Calculations on CaMg13 (Fm-3c) with r2SCAN yield an absorption of a small sphere in water (400 to 700 nm) of 7.8 μm²/μm³ and an absorption of a small sphere in water (700 to 1350 nm) of 1.8 μm²/μm³.